{"compound": "loellingite iron diarsenide", "system": "(110) face, outermost layer As, subsurface As and 2 Fe", "method": "DFT-r2SCAN", "work function φ [eV]": 4.58}
{"compound": "Cu3Sn", "system": "(0001) film, about 8 Å thick", "method": "AM05", "remark": "doubtful: the k-mesh, or the interpolation on it, may be too coarse", "work function φ [eV]": 4.46}
{"compound": "A15 trichromium silicide", "system": "(111) face, outermost layer a half-occupied layer of Cr, subsurface Si", "method": "DFT-r2SCAN", "work function φ [eV]": 4.21, "measured": "Cr3Si (phase not stated): work function 3.23 eV (1400 K, thermionic emission)"}
{"compound": "B2 HfRu", "space_group": "Pm-3m", "system": "(211) surface", "method": "DFT-r2SCAN", "work function φ [eV]": 3.46}
{"compound": "Mn5Si3-type Y₅Si₃", "system": "(101̄1) face, outermost layer 2 Y, subsurface Si", "method": "DFT-r2SCAN", "work function φ [eV]": 2.88, "measured": "Y5Si3 (P63/mcm): work function 3.5 eV"}
{"compound": "Bi₂SnBa₇O₂", "space_group": "#139", "system": "(103) face, outermost layer Ba, subsurface BaO", "method": "r2SCAN+rVV10", "work function φ [eV]": 1.91}
{"compound": "IrYO₄", "space_group": "#14", "system": "(101̄) face, outermost layer a half-occupied layer of O, subsurface a half-occupied layer of O and O", "method": "DFT-r2SCAN", "work function φ [eV]": 5.53}
{"compound": "G-phase Ni₁₆V₆Si₇", "system": "(100) face, outermost layer a half-occupied layer of Si, subsurface V", "method": "DFT-r2SCAN", "work function φ [eV]": 4.91}
{"compound": "MgIr2", "space_group": "P63/mmc", "system": "(10-10) surface", "method": "DFT-r2SCAN", "work function φ [eV]": 4.18}
{"compound": "Ag₂TbSi₂", "space_group": "#139", "system": "(112) face, outermost layer Si, subsurface TbAg₂", "method": "DFT-r2SCAN", "work function φ [eV]": 4.36}
{"compound": "Ga₃Ti₂Zr₃", "space_group": "#193", "system": "(101̄1) face, outermost layer a half-occupied layer of Zr, subsurface TiGa, ZrGa, TiGa and 2 Zr", "method": "DFT-r2SCAN", "work function φ [eV]": 3.59}
{"compound": "CoHfSi₃", "space_group": "#65", "system": "(131) face, treated as non-magnetic", "method": "DFT-r2SCAN", "work function φ [eV]": 4.43}
{"compound": "DyMg", "space_group": "Pm-3m", "system": "(110) surface", "method": "DFT-r2SCAN", "work function φ [eV]": 3.66}
{"compound": "W₂CaO₆", "space_group": "#31", "system": "(001) face, outermost layer 2 O, subsurface O", "method": "DFT-r2SCAN", "work function φ [eV]": 3.94}
{"compound": "Cu3AsSe4", "space_group": "I-42m", "system": "(110) surface, ending in CuAsSe2 over Cu2Se2", "method": "DFT-r2SCAN", "work function φ [eV]": 5.46}
{"compound": "Ga₁₀NiLa₂", "space_group": "#139", "system": "(101) face, outermost layer La, subsurface Ga", "method": "DFT-r2SCAN", "work function φ [eV]": 3.07}